69.3ZrO2-13.6La2O3-17HfO2 glass (mol%) by r²SCAN (remark: a learned potential made the glass) → dielectric constant κ (static) 24.3
SrBi2SnS6 (R3) by r2SCAN shifted to the HSE06 gap+SOC → calculated energy difference ΔE (absorption onset minus band gap) 0.13 eV, threshold energy for direct absorption of 10 per micrometer 1.99 eV, coefficient of direct absorption for 589 nm light 14 per μm, photovoltaic efficiency limit of a 0.5 μm film from direct optical transitions 27.1 %
Ca4SSe3 (Cmmm), (001) plane strained biaxially by -3.6%, remaining dimensions unchanged by HSE → calculated minimum direct band gap 2.777 eV
indium sesquitelluride (I41md) by r²SCAN (remark: signs depend on the cell's orientation) → SHG coefficient d33 18.8 pm/V, SHG coefficient d31 -7.92 pm/V
BaMnC (P4/nmm) by r2SCAN+SOC → anisotropy constant K 2.18 MJ/m³, E_MCA 0.83 meV per magnetic atom
Cu2In2Se3S (C2) by Boltzmann equation in r2SCAN → relative coherence contribution to the lattice thermal conductivity at room temperature (BTE, r2SCAN) 1.67 %, κ_L,max/κ_L,min at room temperature (r2SCAN, BTE) 1.12, lowest directional κ_L at room temperature (r2SCAN, phonon BTE) 6.01 W/m·K, mean fractional phonon linewidth at room temperature from r²SCAN Boltzmann transport calculations 3.15 %, isotropic average of the lattice thermal conductivity tensor at room temperature (Boltzmann transport, r2SCAN meta-GGA) 6.35 W/m·K
ZrMnAl2 (Cmcm) by r²SCAN → m(Zr) -0.25 μB, m(Mn) 3.26 μB
GaZr4N2S (P-6m2) by r²SCAN → ħω_p 4.10 eV, Fermi velocity v_F (rms) 5.33 ×10⁵ m/s, interconnect figure of merit ρλ 16.9 ×10⁻¹⁶ Ω m², minimum plasma energy ħω_p 2.35 eV, largest principal value of ω_p 4.73 eV, resistivity × MFP along the best axis 12.8 ×10⁻¹⁶ Ω m²
ZrNbAg2Ge4 (P4mm) by r²SCAN → mean Zr Bader volume 14.5 Å³, mean Nb Bader volume 15.5 Å³, mean Ag Bader volume 16.8 Å³, mean Ge Bader volume 18.9 Å³
Cs2NaPuCl6 (I4/m) by r2SCAN+U → mean Cs Bader volume 40.4 Å³, mean Na Bader volume 8.9 Å³, mean Pu Bader volume 20.0 Å³, mean Cl Bader volume 35.5 Å³
Cs2Cd2SnTe4 (C2/m) by r2SCAN+rVV10 shifted to the HSE06 gap → n_∞ 2.75, optical dielectric constant 7.56, 589 nm refractive index 3.22, optical birefringence (λ → ∞) 0.159, 589 nm birefringence 0.368, threshold energy for direct absorption of 1 per micrometer 1.95 eV
fcc Cu(100)/orthorhombic Ta5B6(010) interface by r2SCAN+rVV10 → shortest interfacial contact distance 2.01 Å